Computed values

Calculations on La8PtAs3Te4 (R-3m) with r²SCAN+rVV10 yield a field gradient Vzz (As) of -1.47 ×10²¹ V/m², a field gradient's asymmetry (As) of 0.78, a quadrupole coupling size (As) of 11.0 MHz and a highest NQR line (As) of 6.05 MHz. Calculations on Ba8NiPt3 (R-3m, No. 166) with HSE06 yield a calculated band gap of 0.00 eV.